Simulation summary

LaGeB [I4₁md, no. 109] by r²SCAN → density 6.59 g/cm³, energy above competing phases 361 meV/atom, cohesive energy 5.10 eV/atom, states at Fermi level 0.14 per eV per atom
Ba2CaMoO6 [Fm-3m] by r²SCAN → density 5.70 g/cm³, cohesive energy 5.83 eV/atom
monobasic potassium phosphate [P1, no. 1] by r²SCAN+rVV10 → density 2.21 g/cm³, energy above competing phases 49 meV/atom, cohesive energy 4.52 eV/atom; vs measured: KH2PO4 (tetragonal, I-42d): density 2.335 g/cm³ (powder, 299 K, X-ray diffraction)
Na₄CuAs₂ [R3̄m, no. 166] by GGA-PBE → density 2.76 g/cm³, energy above competing phases 72 meV/atom, cohesive energy 2.29 eV/atom, states at Fermi level 0.52 per eV per atom
zirconium pyroarsenate [C2/c, no. 15] by r²SCAN → density 3.50 g/cm³, energy above competing phases 11 meV/atom, cohesive energy 5.17 eV/atom
Sr₂BC₂N₂(CN) [R3m, no. 160] by r²SCAN → density 2.94 g/cm³, energy above competing phases 473 meV/atom, cohesive energy 5.61 eV/atom
germanium disulphide [I4̄2d, no. 122] by r²SCAN → density 3.12 g/cm³, energy above competing phases 7 meV/atom, cohesive energy 3.66 eV/atom; vs measured: GeS2 (orthorhombic, Fdd2): density 3.01 g/cm³ (298 K); GeS2 (phase not stated): cohesive energy 3.63 eV per atom (heats of formation)
Ga₄As₃P [P4̄3m, no. 215] by GGA-PBEsol → density 5.045 g/cm³, mean distance to the nearest neighbour 2.404 Å, lattice constant a 5.604 Å, mean distance from As to its 4 nearest neighbours 2.442 Å, mean distance from P to its 4 nearest neighbours 2.381 Å
LaYS₂ [R3̄m, no. 166] by r²SCAN → density 5.22 g/cm³, energy above competing phases -2 meV/atom, cohesive energy 5.84 eV/atom, states at Fermi level 0.48 per eV per atom
leucite (KAlSi₂O₆) [I4₁/a, no. 88] by r²SCAN+rVV10 → density 2.52 g/cm³, energy above competing phases 10 meV/atom, cohesive energy 6.20 eV/atom; vs measured: density 2.47 g/cm³ (leucite, tetragonal, approximate), cohesive energy 5.7718 eV per atom (leucite, atomization enthalpy at 298 K, thermochemical enthalpies)
BaAg [Cmcm, no. 63] by GGA-PBE → density 5.49 g/cm³, energy above competing phases 5 meV/atom, cohesive energy 2.49 eV/atom, states at Fermi level 0.78 per eV per atom; vs measured: BaAg (FeB type, Pnma): density 5.68 g/cm³ (X-ray diffraction)
scheelite europium orthoarsenate by r²SCAN → density 6.60 g/cm³, energy above competing phases -162 meV/atom, cohesive energy 5.04 eV/atom
BaTe₂O₇ [I4/mmm, no. 139], NM calculation by r²SCAN+rVV10 → density 6.70 g/cm³, cohesive energy 4.00 eV/atom, states at Fermi level 0.526 per eV per atom
B3 beryllium telluride by GGA-PBEsol → density 5.153 g/cm³, mean distance to the nearest neighbour 2.427 Å, lattice constant a 5.605 Å, mean distance from the Te site to its 4 nearest neighbours 2.427 Å; vs measured: density 5.09 g/cm³ (zincblende, calculated density), a = 5.59 Å (zincblende)
EuSc₂ThO₆ [Pmn2₁, no. 31] by r²SCAN → density 7.19 g/cm³, energy above competing phases 44 meV/atom, cohesive energy 7.09 eV/atom
La₂TeI₂ [R3̄m, no. 166] by r²SCAN+rVV10 → density 5.67 g/cm³, energy above competing phases -5 meV/atom, cohesive energy 4.51 eV/atom, states at Fermi level 0.51 per eV per atom
Ba₃NiGe₅ [R32, no. 155] by r²SCAN → density 5.77 g/cm³, energy above competing phases 26 meV/atom, cohesive energy 3.95 eV/atom, states at Fermi level 0.19 per eV per atom
Eu2BrClF2 [P4mm] by r²SCAN → density 6.16 g/cm³, energy above competing phases 6 meV/atom, cohesive energy 4.84 eV/atom
cupric chromate [Cmcm, no. 63] by r²SCAN → density 4.28 g/cm³, cohesive energy 4.56 eV/atom
ScAlC [Cmcm] by r²SCAN → density 3.06 g/cm³, cohesive energy 5.45 eV/atom, states at Fermi level 0.24 per eV per atom
Rb₂UHfSe₆ [Fm3̄m, no. 225] by r²SCAN+rVV10 → density 5.85 g/cm³, energy above competing phases 74 meV/atom, cohesive energy 4.43 eV/atom, states at Fermi level 0.36 per eV per atom
CsLiBeCl₄ [Ama2, no. 40] by GGA-PBE → density 2.27 g/cm³, energy above competing phases 0 meV/atom, cohesive energy 3.47 eV/atom
Na₂FeO₃ [C2, no. 5] by r²SCAN+U → density 3.87 g/cm³
NaInS2 [I-42d] by r²SCAN → density 3.16 g/cm³, cohesive energy 3.41 eV/atom
Bi₂Ge₆O₁₅ [P6₃/m, no. 176] by r²SCAN → density 5.16 g/cm³, energy above competing phases 57 meV/atom, cohesive energy 4.74 eV/atom
Li₂MnAlN₄ [Pc, no. 7] by r²SCAN → density 2.93 g/cm³, energy above competing phases 261 meV/atom, cohesive energy 4.19 eV/atom
ScTaCo₂Sb₂ [I4̄2d, no. 122] by GGA-PBE → density 8.99 g/cm³, cohesive energy 5.21 eV/atom
Cs₃Na₂H₅ [I4/mmm, no. 139] by r²SCAN+rVV10 → density 3.14 g/cm³, energy above competing phases 4 meV/atom, cohesive energy 1.92 eV/atom
Tm₂UO₆ [Immm, no. 71] by r²SCAN → density 10.32 g/cm³, energy above competing phases -57 meV/atom
Y₂MnCo₃ [C2/c, no. 15] by r²SCAN → density 6.98 g/cm³, cohesive energy 4.38 eV/atom, states at Fermi level 0.46 per eV per atom
Pb₂SnBr₆ [I4/mmm, no. 139] by r²SCAN+rVV10 → density 5.80 g/cm³, energy above competing phases 63 meV/atom, cohesive energy 2.98 eV/atom
Cs₂Sr₃I₈ [R3̄m, no. 166] by r²SCAN → density 3.19 g/cm³, energy above competing phases 77 meV/atom, cohesive energy 3.14 eV/atom